[PBEsol] GaB₂N₂P in No. 119: volume = 10 Å³/atom
[PBEsol] monoclinic-phase HfO₂ after incorporation of 1 oxygen and 4 hydrogen atoms (defect charge +2, structure no. 553718): energy from the start = -0.28 eV